Computed values

crystal, space group, theory, result
intermetallic TiNbAl4, F-43m, rev-vdW-DF2, cell volume 379.9 Å³; number of formula units Z 4; volume per atom 15.83 Å³
chalcopyrite copper thiogallate, I-42d, DFT (r2SCAN), cell volume 297.4 Å³; number of formula units Z 4
Cu4GeO4, Immm, DFT (r2SCAN), cell volume 205.9 Å³; number of formula units Z 2
intermetallic La3Lu5Ni8, Pm-3m, DFT (r2SCAN), cell volume (16 atoms) 308.0 Å³; volume per atom 19.25 Å³